WC predicts that fcc Pt has a volume of the unit cell of 60.48 Å³ and a number of atoms in the cell of 4.

rigid-ion Morse (force field) gives delafossite ScCuO$_2$ in R$\bar{3}$m, rhombohedral a volume of the unit cell (hexagonal axes, Z = 3) of 152.7 Å³ and a volume per atom of 12.72 Å³.

DFT (PBEsol) gives barium gallium tantalum oxide (BaGaTaO$_5$) in C2/c, monoclinic a volume of the unit cell of 459.2 Å³ and a number of formula units Z of 4.

r2SCAN meta-GGA gives ruthenium tantalum oxide (RuTaO$_5$) in Pbam, orthorhombic a volume of the unit cell (Z = 4) of 336.8 Å³.

DFT (PBEsol) predicts that sodium lanthanum titanium oxide (NaLaTi$_2$O$_6$) in P4/mmm, tetragonal has a volume of the unit cell of 116.0 Å³ and a number of formula units Z of 1.

r2SCAN meta-GGA predicts that copper zirconium oxide (CuZrO$_3$) in P2$_1$, monoclinic has a volume of the unit cell (Z = 8) of 448.4 Å³ and a volume per atom of 11.21 Å³.

DFT-LDA gives CdZn$_2$SeTe$_2$ in P2, monoclinic a volume of the unit cell of 147.5 Å³ and a number of formula units Z of 1.

DFT (PBEsol) predicts that intermetallic Ti$_2$W in Cmcm, orthorhombic has a volume of the unit cell (Z = 4) of 192.5 Å³.